DFT results

CuNiIr (space group I4mm, #107), at 10 GPa by PBEsol+DMFT -> Sommerfeld coefficient γ 10.818 mJ/(mol K²)
Cu₃Pt₃Rh₂ (space group Immm, #71) by r²SCAN -> convex hull distance ΔE_hull 65 meV atom⁻¹, E_coh per atom 5.02 eV/atom, DOS(E_F) 0.62 per eV per atom, bare electronic specific heat coefficient γ 11.68 mJ/(mol K²), ρ_calc 14.93 g/cm3, spin-orbit-corrected formation energy per atom -0.067 eV/atom
amorphous In17Ge15Se68 by r2SCAN+rVV10 (remark: a learned potential made the glass) -> vibrational entropy S_vib at 300 K 4.94 k_B per atom, E_ZPE 26.1 meV atom⁻¹
FeSi (space group Pm3̄m, #221) by PBEsol+DMFT -> Sommerfeld coefficient γ 1.974 mJ/(mol K²); vs observed: FeSi (cubic, P213): Sommerfeld coefficient 5.1 mJ/(mol K²) (linear term below 0.1 K, from defect-induced carriers)
AgSc₃C (space group R3̄c, #167) by r²SCAN -> convex hull distance ΔE_hull 0.0 meV atom⁻¹, E_coh per atom 4.99 eV/atom, DOS(E_F) 0.91 per eV per atom, bare electronic specific heat coefficient γ 10.80 mJ/(mol K²), ρ_calc 4.64 g/cm3
TlPd₅Se (space group P4/mmm, #123) by r²SCAN -> convex hull distance ΔE_hull 3 meV atom⁻¹, E_coh per atom 3.85 eV/atom, DOS(E_F) 0.45 per eV per atom, bare electronic specific heat coefficient γ 7.49 mJ/(mol K²), ρ_calc 11.47 g/cm3, spin-orbit-corrected formation energy per atom -0.256 eV/atom
Ir₃NiGe₄ (space group Pm, #6) by r²SCAN -> convex hull distance ΔE_hull 0.0 meV atom⁻¹, E_coh per atom 5.53 eV/atom, DOS(E_F) 0.31 per eV per atom, bare electronic specific heat coefficient γ 5.76 mJ/(mol K²), ρ_calc 12.72 g/cm3, spin-orbit-corrected formation energy per atom -0.321 eV/atom
La₆SbAs₃Te₂ (space group C2/m, #12) by r2SCAN+rVV10 -> convex hull distance ΔE_hull 4 meV atom⁻¹, E_coh per atom 5.37 eV/atom, DOS(E_F) 0.37 per eV per atom, bare electronic specific heat coefficient γ 10.6 mJ/(mol K²), ρ_calc 6.28 g/cm3, spin-orbit-corrected formation energy per atom -1.837 eV/atom